Calculated properties

## trigonal Al$_3$N$_2$P in No. 156
BEEF-vdW results
unit-cell volume (6 atoms): 81.21 Å³

## tetragonal Ir$_2$FeSn intermetallic in No. 139
r2SCAN results
unit-cell volume (8 atoms): 121.6 Å³
volume per atom: 15.20 Å³

## orthorhombic Na$_2$AuP (sodium gold phosphide) in No. 63
r2SCAN results
unit cell volume (16 atoms): 341.1 Å³

## rhombohedral RhP$_3$ (rhodium phosphide) in No. 167
r2SCAN results
cell volume V (hexagonal axes): 393.4 Å³
number of atoms in the cell: 24

## SbTe3 in Cmcm
LDA results
unit-cell volume: 475.3 Å³
number of formula units Z: 4
volume per atom: 29.71 Å³

## tetragonal ZrTiMnPd intermetallic in No. 99
BEEF-vdW results
volume of the conventional unit cell: 64.30 Å³
number of atoms in the cell: 4

## orthorhombic FeRu$_2$Sn$_3$ intermetallic in No. 74
PET-OMat-S (machine-learned potential) results
unit cell volume: 469.8 Å³
number of atoms in the cell: 24
volume per atom: 19.58 Å³

## trigonal MgGaSbTe in No. 156
r²SCAN+rVV10 results
conventional cell volume (12 atoms): 370.0 Å³

## V2W in I4/mmm
HSE06 results
volume of the unit cell (6 atoms): 83.35 Å³

## monoclinic Sb$_5$Se$_5$S$_2$ in No. 12
r²SCAN+rVV10 results
volume of the unit cell (Z = 2): 648.5 Å³
volume per atom: 27.02 Å³

## FeB-type MnB in Pnma
BLYP results
volume of the conventional unit cell: 69.20 Å³
number of atoms in the cell: 8

## hexagonal Mg$_6$CoTe$_2$ (magnesium cobalt telluride) in No. 189
r2SCAN results
volume of the unit cell (9 atoms): 200.3 Å³
volume per atom: 22.26 Å³

## LuNiPH in P4/nmm
r2SCAN results
unit-cell volume: 97.76 Å³
number of atoms in the cell: 8
volume per atom: 12.22 Å³

## monoclinic CoAlV$_2$O$_8$ (cobalt aluminum vanadium oxide) in No. 6
PBE results
cell volume: 126.2 Å³
number of atoms in the cell: 12

## CuAlS2 in P63/mmc
mBEEF results
unit cell volume: 149.3 Å³
number of formula units Z: 2

## Mo3Au2 in I4/mmm
PBEsol results
volume of the unit cell: 159.7 Å³
number of formula units Z: 2

## Ru2PtAgAl in I4mm
PBEsol results
unit cell volume: 143.2 Å³
number of formula units Z: 2

## NbPt3Zn2 in P4/mmm
PET-MAD-S 1.6 (machine-learned potential) results
cell volume V: 89.73 Å³
number of formula units Z: 1

## BaNiTiO4 in I4/mmm
r²SCAN+U results
volume of the conventional unit cell (Z = 4): 352.2 Å³
volume per atom: 12.58 Å³

## tetragonal Mg$_2$PtCu intermetallic in No. 119
r2SCAN results
cell volume (8 atoms): 122.3 Å³

## tetragonal InGeS in No. 129
PBEsol results
cell volume (Z = 2): 123.6 Å³
volume per atom: 20.60 Å³

## cubic LiLaAu$_2$ intermetallic in No. 225
r2SCAN results
unit-cell volume (16 atoms): 363.4 Å³

## Li2UV2Se6 in C2/m
r2SCAN results
unit-cell volume: 479.4 Å³
number of atoms in the cell: 22
volume per atom: 21.79 Å³

## double perovskite LiSr$_2$ReO$_6$ in No. 225
PBE results
volume of the conventional unit cell (Z = 4): 496.3 Å³
volume per atom: 12.41 Å³